{"compound": "GaKFr2Cl6", "space_group": "Fm-3m", "method": "r2SCAN+rVV10 shifted to the HSE06 gap", "static index of refraction (electronic only)": 1.71, "high-frequency dielectric constant ε_∞": 2.94, "real part of the complex refractive index at 589 nm": 1.74, "Abbe number (ν_d)": 46, "photon energy hν at the 1 per micron onset of direct absorption [eV]": 5.23, "theoretical onset–gap separation (E_onset − E_gap) [eV]": 0.34}
{"compound": "Pu2GaKCl8", "space_group": "P2/m", "method": "r2SCAN+rVV10", "net magnetization [μ_B/atom]": 0.83}
{"compound": "ReTlF6", "space_group": "R-3m", "method": "r2SCAN meta-GGA", "hull distance [meV/atom]": 23, "cohesive energy per atom [eV per atom]": 4.17, "theoretical density [g/cm3]": 6.16, "heat of formation with spin-orbit effects included [eV per atom]": -2.264}
{"compound": "diamond cubic silicon", "system": "silicon-germanium pair (Si_i–Ge_Si)", "method": "HSE06 hybrid DFT", "E_b for Fermi energy at the valence band edge (positive if bound) [eV]": 0.02, "E_b for Fermi energy at mid-gap (positive if bound) [eV]": 0.02, "E_b for Fermi energy at the conduction band edge (positive if bound) [eV]": 0.06, "E_b for neutral defects (positive if bound) [eV]": 0.09}
{"compound": "Mo4U2K6O21", "space_group": "P-1", "method": "r2SCAN meta-GGA", "incompressibility [GPa]": 30}
{"compound": "WCr2F8", "space_group": "P-1", "system": "T/K = 300", "method": "r2SCAN+U", "50% quantile of the κ_L-weighted phonon frequency distribution [cm-1]": 49, "90% quantile of the κ_L-weighted phonon frequency distribution [cm-1]": 239}
{"compound": "amorphous SiO2", "system": "Ni on Si's site, mean over sites", "method": "HSE06 hybrid DFT", "remark": "this method failed its lab check; a learned potential made the glass; HSE06 spreads holes too much in silica", "(0/−) acceptor level above the valence band [eV]": 2.07, "(0/−) acceptor level below the conduction band [eV]": 5.42, "(−/2−) double acceptor level above the valence band [eV]": 5.33, "(−/2−) double acceptor level below the conduction band [eV]": 2.16}
{"compound": "PdLaSbO6", "space_group": "P312", "system": "silicon on the antimony site (Si_Sb), in equilibrium with the competing phases the host would decompose into", "method": "r2SCAN with HSE06 band edges", "remark": "further charges may be stable", "defect formation energy at mid-gap [eV]": 1.84}
{"compound": "PtRaAsO6", "space_group": "P312", "method": "r2SCAN meta-GGA", "local magnetic moment on Pt [μB]": 0.29}
{"compound": "Mg6Si2NF", "space_group": "Fm-3m", "system": "biaxially strained by -1.6% in the (111) plane", "method": "r2SCAN meta-GGA", "a [Å]": 8.458, "theoretical density [g/cm3]": 2.581, "nearest-neighbor distance averaged over all atoms [Å]": 2.243, "smallest first-neighbour distance of silicon [Å]": 2.966, "maximum first-shell Si–neighbour separation r_max [Å]": 3.019, "relative change in the (111) interplanar spacing [%]": 0.896}
{"compound": "L10 NiFe", "method": "r2SCAN meta-GGA", "coefficient of thermal expansion (CTE) in the a direction at 300 K [ppm/°C]": 21.0, "thermal expansion coefficient along the b axis at 300 K [ppm/°C]": 21.0, "coefficient of thermal expansion (CTE) in the c direction at 300 K [ppm/°C]": -2.9}
{"compound": "TiCu3Ba4O9", "space_group": "Pm-3n", "method": "r2SCAN+U", "electric field gradient (EFG) V_zz at barium nuclei [×10²¹ V/m²]": -14.4, "η_Q(Ba)": 0.00, "magnitude of the Ba quadrupole coupling constant [MHz]": 82.1, "highest-frequency Ba NQR line [MHz]": 41.0, "electric field gradient (EFG) V_zz at copper nuclei [×10²¹ V/m²]": -2.96, "η_Q(Cu)": 0.10}
{"compound": "NpCuRbS3", "space_group": "Cmcm", "method": "r2SCAN meta-GGA", "saturation magnetization [T]": 0.23}
{"compound": "C4H9Cl2F3O3PTeSb", "space_group": "P21/c", "method": "HSE06+D3(BJ)", "theoretical band gap E_g [eV]": 3.70}
{"compound": "InNi2Ti2", "space_group": "P4/mbm", "method": "r2SCAN meta-GGA", "G [GPa]": 72.9, "Young's modulus E [GPa]": 189, "Poisson's ratio": 0.29, "theoretical density [g/cm3]": 7.39, "bulk modulus [GPa]": 151, "elastic anisotropy (universal index)": 0.05}
{"compound": "Ba3Nb3W2O15", "space_group": "P4/m", "method": "r2SCAN meta-GGA", "minimum principal-axis plasma energy ħω_p,min [eV]": 1.46, "ω_p,mid/ω_p,max (principal values)": 0.35, "solar-weighted absorptance of a planar surface [%]": 53, "visible light transmittance of a film 10 nm thick [%]": 98, "−ε_1/ε_2 at 633 nm": 0.00, "633 nm reflectivity [%]": 5}